Computed values

Calculations on Ni3Cu [Pm-3m] with r2SCAN meta-GGA yield a magnetic moment at the Ni site of 0.62 Bohr magnetons.
With r2SCAN meta-GGA, we obtain for Cu6Zn [R-3] a real part of the dielectric function at 633 nm of -14 and an optical dielectric constant (imaginary part, 633 nm) of 5.1.
With r2SCAN meta-GGA, we obtain for MgHf5Ir6 [Immm] a L* value of 74, a redness (a*) of 5, a CIE 1976 b* coordinate of 3 and a CIELAB chroma C* of 5.
With PBEsol+DMFT, we obtain for Fe6Co3Si2Ge [C2/m] a maximum PM-phase persistent d-shell moment of 1.759 Bohr magnetons and a max. d-shell μ_inst of 2.297 Bohr magnetons.
Calculations on CuCd2O3 [C2/c] with r2SCAN+U yield a formation energy from the elements of -1.11 eV atom⁻¹.
Calculations on ZrRh4Zn2Ga [P4/mmm] with r2SCAN meta-GGA yield a bare intraband plasma frequency ħω_p of 3.84 eV, a lowest plasmon energy of 13.92 eV, a total solar absorptance of an opaque surface of 47 %, a VLT (10 nm film) of 20 %, a width of the energy range where the principal components of Re ε differ in sign of 0.00 eV and an interband ε2 averaged over 800–2500 nm of 24.
Calculations on n-type carriers in α-calcium zinc phosphate with HSE06+SOC yield a Seebeck coefficient at 600 K and a carrier concentration of 1e+18 cm⁻³ of -499 μV/K, a Seebeck coefficient at 600 K and a carrier concentration of 1e+19 cm⁻³ of -303 μV/K and a Seebeck coefficient at 600 K and a carrier concentration of 1e+20 cm⁻³ of -128 μV/K.
With r2SCAN meta-GGA, we obtain for V3FeCo4 [Amm2] a magnetic moment at the Fe site of -1.73 Bohr magnetons.
Calculations on Rh3Cu2 [R-3m] with DFT-LDA (remark: doubtful: it includes the strain energy of another functional's geometry) yield a formation energy from the elements of 0.06 eV atom⁻¹.
Calculations on K2Pb2USe6 [C2/m] with r2SCAN+rVV10 yield a ΔE_hull of 57 meV/atom, a cohesion energy of 3.84 eV atom⁻¹, a crystallographic density Dx of 5.63 g/cm³ and a formation energy per atom including spin-orbit coupling of -1.071 eV atom⁻¹.
Calculations on RuCu2 [I4/mmm] with rSCAN yield a mean density of states in a window of roughly ±0.2 eV centred on EF of 0.771 states/eV per atom and an average electron speed at the Fermi level of 4.374 10⁵ m/s.
Calculations on Sc2Rh5CuB2 [P4/mbm] with r2SCAN meta-GGA yield a L* value of 78 and a redness (a*) of 0.00.
Calculations on MoCo2Zn2 [Cmmm] with r2SCAN meta-GGA yield an average volume per atom of 13.3 Å³/atom.
With r2SCAN meta-GGA, we obtain for Cr3FeIr12 [P4/mmm] an average Bader volume of Cr of 8.7 Å3, an average Bader volume of Fe of 9.1 Å3 and an average Bader volume of Ir of 15.4 Å3.
Calculations on CaLaFe2C2 [Imma] with r2SCAN meta-GGA yield a mean interatomic distance between lanthanum and its 13 nearest neighbouring atoms of 3.111 Å.
With r2SCAN meta-GGA, we obtain for Sm2(CN2)NCl [Cmmm] an electron density-of-states effective mass of 0.76 m0, a NC (300 K) of 1.7e+19 per cm³, a ΔE to next CB of 0.80 eV, a hole effective mass of 1.3 m0, a valence band DOS mass of 1.6 m0 and a hole effective density of states (Nv) at 300 K of 5.3e+19 per cm³.